CaAg3F12 in R-3c, No. 167
functional: r²SCAN
mean atomic volume: 17 Å3/atom

Cs2PtH6 in Fm-3m, No. 225
functional: r²SCAN
mean atomic volume: 20 Å3/atom